First-principles data

ordered In₀.₅Al₀.₅Sb [P4̄m2], biaxial ε_∥ = +2%, (001) plane | mBEEF | volume: 32.7 Å³/atom
CuAu-type In₀.₅Ga₀.₅As, Fe_In center | the study of a defect (r2SCAN+rVV10, along one configuration coordinate) | width of the defect's emission band at half its height, at 300 K: 0.14 eV